Formula	Symmetry	Theory	Remark	Theoretical energy band gap [eV]
Al1 Ir1 Mn1 Nb1	F4̄3m	DFT-HSE06	doubtful	0.8